First-principles data

| Crystal | Symmetry | Method | Result |
|---|---|---|---|
| In6N5P | P31m | DFT (PBEsol) | unit cell volume (Z = 1) 202.2 Å³; volume per atom 16.85 Å³ |
| TiNbSi2As2 | P4mm | HSE06 hybrid DFT | cell volume V (6 atoms) 93.98 Å³ |
| HfTiB4 | P6/mmm | r2SCAN meta-GGA | unit cell volume 55.20 Å³; number of formula units Z 1 |
| BiSb5Se3Te6 | Cm | r2SCAN+rVV10 | volume of the unit cell 940.0 Å³; number of formula units Z 2; volume per atom 31.33 Å³ |
| SrRh3Zn2 | P6/mmm | r2SCAN meta-GGA | unit-cell volume 104.3 Å³; number of atoms in the cell 6 |
| Mg3ZnO4 | Cmmm | SCAN+rVV10 | conventional cell volume 148.2 Å³; number of formula units Z 2 |
| zinc metagermanate | Pnma | MACE-MPA-0 (machine-learned potential) | unit cell volume 194.0 Å³; number of atoms in the cell 20 |
| Ta2Ti3Mn | R-3m | DFT (PBEsol) | volume of the conventional unit cell (hexagonal axes, Z = 3) 279.8 Å³; volume per atom 15.55 Å³ |
| lithium metagallate | P4/mmm | DFT (PBEsol) | unit cell volume (Z = 1) 33.41 Å³ |
| InAlNSb | R3m | SevenNet-l3i5 (machine-learned potential) | unit-cell volume (hexagonal axes) 267.3 Å³; number of atoms in the cell 12; volume per atom 22.28 Å³ |
| As3Sb | Pm | DFT (PBEsol) | volume of the conventional unit cell (4 atoms) 93.16 Å³; volume per atom 23.29 Å³ |
| Ti3Ta3Ru8Sn2 | Pm-3m | r2SCAN+rVV10 | volume of the conventional unit cell (16 atoms) 243.5 Å³ |